orthorhombic BaCeO3(010) covered by tetragonal MgF2(110) by r2SCAN+rVV10 with HSE06 band edges -> valence band step from BaCeO3 to MgF2 -3.54 eV, conduction band step from BaCeO3 to MgF2 2.19 eV
cubic MgO(100) covered by rhombohedral RbTmO2(0001) by r2SCAN+rVV10 with HSE06 band edges (remark: 4f levels left out) -> valence band step from MgO to RbTmO2 3.79 eV, conduction band step from MgO to RbTmO2 2.21 eV
tetragonal Ba3SiO5(110) covered by cubic Rb2Se(111) by r2SCAN+rVV10 with HSE06 band edges -> valence band step from Ba3SiO5 to Rb2Se 0.37 eV, conduction band step from Ba3SiO5 to Rb2Se -1.94 eV
cubic Mg2Sn(110) covered by orthorhombic Pb3O4(100) by r2SCAN+rVV10 with HSE06 band edges -> valence band step from Mg2Sn to Pb3O4 -2.05 eV, conduction band step from Mg2Sn to Pb3O4 -0.35 eV
orthorhombic PbO(100) covered by rhombohedral KLuS2(10-14) by r2SCAN+rVV10 with HSE06 band edges -> valence band step from PbO to KLuS2 -0.03 eV, conduction band step from PbO to KLuS2 0.35 eV
hexagonal Ba4Ta2O9(0001) covered by rhombohedral Tl2O(0001) by r2SCAN+rVV10 with HSE06 band edges -> valence band step from Ba4Ta2O9 to Tl2O -0.341 eV, conduction band step from Ba4Ta2O9 to Tl2O -4.98 eV
P-3m1 BaMg2Sb2(0001) on P3221 SiO2(10-11), fit 3 by r2SCAN+rVV10 with HSE06 band edges -> valence band step from SiO2 to BaMg2Sb2 4.45 eV, conduction band step from SiO2 to BaMg2Sb2 -2.24 eV
I-42d CdGeAs2(100) on I-42d CdSnP2(100), fit 3 by HSE (remark: not checked against measurements) -> valence band step from CdSnP2 to CdGeAs2 0.41 eV, conduction band step from CdSnP2 to CdGeAs2 -0.34 eV
F-43m CdS(110) on F-43m BeTe(110) by r2SCAN+rVV10 -> valence band step from BeTe to CdS -1.31 eV
hexagonal YInO3(10-10) covered by tetragonal AgAlSe2(101) by r2SCAN+rVV10 with HSE06 band edges -> valence band step from YInO3 to AgAlSe2 1.83 eV, conduction band step from YInO3 to AgAlSe2 0.57 eV
P21/c TaON(100) on P21/m ZrS3(001) by r2SCAN+rVV10 with HSE06 band edges -> valence band step from ZrS3 to TaON -1.10 eV, conduction band step from ZrS3 to TaON 0.0160 eV
I-42d MgSiAs2(110) on I-42d ZnGeAs2(110) by r2SCAN+rVV10 with HSE06 band edges (remark: not checked against measurements) -> valence band step from ZnGeAs2 to MgSiAs2 -0.62 eV, conduction band step from ZnGeAs2 to MgSiAs2 0.11 eV
monoclinic As2Te3(100) covered by orthorhombic Ta3N5(001) by r2SCAN+rVV10 with HSE06 band edges -> valence band step from As2Te3 to Ta3N5 -0.27 eV, conduction band step from As2Te3 to Ta3N5 1.30 eV
trigonal GaPO4(10-12) covered by trigonal GaAsO4(01-12) by r2SCAN+rVV10 with HSE06 band edges -> valence band step from GaPO4 to GaAsO4 -0.150 eV, conduction band step from GaPO4 to GaAsO4 -1.55 eV
hexagonal InN(0001)A covered by rhombohedral InSe(0001) by r2SCAN+rVV10 with HSE06 band edges -> valence band step from InN to InSe 0.999 eV, conduction band step from InN to InSe 1.44 eV
cubic InSb(110) covered by tetragonal ZnSnSb2(110) by r2SCAN+rVV10 with dielectric-dependent hybrid r2SCAN band edges (remark: not checked against measurements) -> valence band step from InSb to ZnSnSb2 0.06 eV, conduction band step from InSb to ZnSnSb2 0.31 eV
cubic ZnGa2O4(110) covered by orthorhombic Ag2SO4(011) by r2SCAN+rVV10 with HSE06 band edges -> valence band step from ZnGa2O4 to Ag2SO4 1.19 eV, conduction band step from ZnGa2O4 to Ag2SO4 -0.0669 eV
tetragonal BaMoO4(001) covered by tetragonal BaWO4(001) by r2SCAN+rVV10 with HSE06 band edges -> valence band step from BaMoO4 to BaWO4 -0.0297 eV, conduction band step from BaMoO4 to BaWO4 0.662 eV
rhombohedral BaGeF6(11-20) covered by rhombohedral KTbS2(0001) by r2SCAN+rVV10 with HSE06 band edges (remark: 4f levels left out) -> valence band step from BaGeF6 to KTbS2 7.83 eV, conduction band step from BaGeF6 to KTbS2 2.41 eV
orthorhombic Cs2P3(111) covered by SnSe(100) [Pnma], coincidence cell 2 by r2SCAN+rVV10 with HSE06 band edges -> valence band step from Cs2P3 to SnSe -0.856 eV, conduction band step from Cs2P3 to SnSe -1.26 eV
monoclinic HfZrO4(001) [ferroelectric hafnia (100)] covered by tetragonal K2PtCl4(001) by r2SCAN+rVV10 with HSE06 band edges -> valence band step from HfZrO4 to K2PtCl4 3.77 eV, conduction band step from HfZrO4 to K2PtCl4 1.12 eV
tetragonal Ga2AsP(100) [zincblende (110)] covered by tetragonal CuAlSe2(110) by r2SCAN+rVV10 (remark: not checked against measurements) -> valence band step from Ga2AsP to CuAlSe2 -0.03 eV, conduction band step from Ga2AsP to CuAlSe2 0.10 eV
cubic HoN(100) covered by cubic Cs2PbCl6(100) by r2SCAN+rVV10 with HSE06 band edges (remark: 4f levels left out) -> valence band step from HoN to Cs2PbCl6 -1.86 eV, conduction band step from HoN to Cs2PbCl6 -0.26 eV
hexagonal MoTe2(0001) covered by orthorhombic ZnO2H2(010) by r2SCAN+rVV10 with HSE06 band edges -> valence band step from MoTe2 to ZnO2H2 -2.30 eV, conduction band step from MoTe2 to ZnO2H2 1.41 eV